First-principles data

r2SCAN+SOC gives tetragonal HfCu2Si2 in I4/mmm, no. 139 a unit-cell volume (Z = 2) of 140.1 Å³.
PET-OMAD-S (machine-learned potential) predicts that tetragonal TaVS5 in I4mm, no. 107 has a unit cell volume (14 atoms) of 430.7 Å³ and a volume per atom of 30.76 Å³.
MS0 predicts that tetragonal FrSr2F5 in I4/mmm, no. 139 has a volume of the unit cell (Z = 2) of 331.8 Å³.
CHGNet 0.3.0 (machine-learned potential) predicts that trigonal Sc2C (discandium carbide) in P-3m1, no. 164 has a conventional cell volume of 54.09 Å³, a number of atoms in the cell of 3 and a volume per atom of 18.03 Å³.
DFT (PBEsol) gives monoclinic Cu2Ga2SSe3 in C2, no. 5 a unit cell volume of 329.8 Å³ and a number of atoms in the cell of 16.
DFT (LDA) gives orthorhombic CdZnF4 in Cmmm, no. 65 a cell volume V of 154.0 Å³, a number of formula units Z of 2 and a volume per atom of 12.84 Å³.
DFT (PBE) gives cubic Ga3BP4 in P-43m, no. 215 a unit cell volume of 146.4 Å³, a number of atoms in the cell of 8 and a volume per atom of 18.30 Å³.
DFT (r2SCAN) predicts that orthorhombic Ca2LaIr in Cmcm, no. 63 has a unit-cell volume of 507.3 Å³ and a number of formula units Z of 4.
DFT (PBEsol) predicts that Hg2Zn3SeS2Te2 in Cm has a cell volume of 510.6 Å³ and a number of atoms in the cell of 20.
DFT (LDA) predicts that rhombohedral GeSi3 in R3m, no. 160 has a unit cell volume (hexagonal axes) of 240.8 Å³, a number of atoms in the cell of 12 and a volume per atom of 20.06 Å³.
DFT (r2SCAN) predicts that hexagonal LaVO4 (lanthanum vanadate) in P6422, no. 181 has a cell volume V of 321.7 Å³ and a number of formula units Z of 3.
hybrid DFT (HSE06) predicts that NbAuLi in Cmme has a unit cell volume of 202.7 Å³, a number of formula units Z of 4 and a volume per atom of 16.89 Å³.